Calculated properties

Ca3PtBi2 [Pnma]; r2SCAN+rVV10; energy above the hull (EAH) 25 meV/atom; atomization energy per atom 3.97 eV atom⁻¹; DOS(E_F) 0.03 per eV per atom; Sommerfeld constant without mass enhancement 0.48 mJ/(mol K²); crystal density 7.09 g/cm³; DFT+SOC formation energy -0.953 eV atom⁻¹
CuScOS [P4/nmm]; r2SCAN; phonon entropy S_ph(50 K) 12.4 J/(mol K); phonon entropy S_ph(100 K) 35.2 J/(mol K); phonon entropy S_ph(200 K) 77.2 J/(mol K); phonon entropy S_ph(298 K) 109.2 J/(mol K); phonon entropy S_ph(600 K) 173.2 J/(mol K); phonon entropy S_ph(1000 K) 222.8 J/(mol K)
CuAu3ZnGa [P2_1/m]; r2SCAN; energy above the hull (EAH) 49 meV/atom; atomization energy per atom 3.20 eV atom⁻¹; DOS(E_F) 0.24 per eV per atom; Sommerfeld constant without mass enhancement 3.36 mJ/(mol K²); crystal density 13.85 g/cm³; DFT+SOC formation energy -0.133 eV atom⁻¹
Sr2PtGeN [P2_1/m]; r2SCAN; energy above the hull (EAH) 86 meV/atom; atomization energy per atom 4.40 eV atom⁻¹; DOS(E_F) 0.37 per eV per atom; Sommerfeld constant without mass enhancement 4.40 mJ/(mol K²); crystal density 6.57 g/cm³; DFT+SOC formation energy -0.790 eV atom⁻¹
chalcopyrite copper gallium selenide (CuGaSe2), at 1 GPa; PET-OMAD-S (machine-learned potential); lowest zone-centre optic mode frequency (negative when imaginary) 57.87 1/cm; direction-averaged CLTE at 300 K 7.300 ppm/°C; Grüneisen coefficient at a temperature of 300 K 0.851; C_p(300 K) 94.88 J/(mol K); S_298.15 146.40 J/(mol K); vs expt.: CuGaSe2 (chalcopyrite, I-42d) at ambient pressure: linear thermal expansion coefficient = 13 10⁻⁶/K (along a)
GaAlSe3 [R32]; PET-OMAD-S (machine-learned potential); lowest zone-centre optic mode frequency (negative when imaginary) 68.21 1/cm; direction-averaged CLTE at 300 K 12.04 ppm/°C; Grüneisen coefficient at a temperature of 300 K 1.454; C_p(300 K) 119.25 J/(mol K); S_298.15 171.20 J/(mol K)
ZnBe2Te3 [Cc]; r2SCAN; phonon entropy S_ph(50 K) 24.0 J/(mol K); phonon entropy S_ph(100 K) 68.4 J/(mol K); phonon entropy S_ph(200 K) 136.8 J/(mol K); phonon entropy S_ph(298 K) 186.6 J/(mol K); phonon entropy S_ph(600 K) 283.8 J/(mol K); phonon entropy S_ph(1000 K) 358.8 J/(mol K)
Hf3Ni4As4 [Pm]; PBEsol+DMFT at 600 K with a fixed double counting; proportion of states on the magnetic ions at the poorer edge of the DMFT band gap, defined as 0 if the gap is absent or set by a broad band 0.00 %; electronic heat capacity coefficient by DMFT 3.8 mJ/(mol K²)
MnPt3O6 [Cmmm]; r2SCAN+U; phonon entropy S_ph(50 K) 11 J/(mol K); phonon entropy S_ph(100 K) 46 J/(mol K); phonon entropy S_ph(200 K) 119 J/(mol K); phonon entropy S_ph(298 K) 184 J/(mol K); phonon entropy S_ph(600 K) 330 J/(mol K); phonon entropy S_ph(1000 K) 450 J/(mol K)
Sn3GeSe4 [P2/c]; r2SCAN+rVV10; energy above the hull (EAH) 59 meV/atom; atomization energy per atom 3.52 eV atom⁻¹; DOS(E_F) 0.006 per eV per atom; Sommerfeld constant without mass enhancement 0.112 mJ/(mol K²); crystal density 5.91 g/cm³; DFT+SOC formation energy -0.352 eV atom⁻¹
Hf3NbCN3 [P4/mmm]; PBEsol+DMFT; γ_el 6.304 mJ/(mol K²)
La6Pt13Al4 [Im-3m]; r2SCAN; energy above the hull (EAH) 1 meV/atom; atomization energy per atom 6.06 eV atom⁻¹; DOS(E_F) 0.36 per eV per atom; Sommerfeld constant without mass enhancement 19.6 mJ/(mol K²); crystal density 12.51 g/cm³; DFT+SOC formation energy -1.169 eV atom⁻¹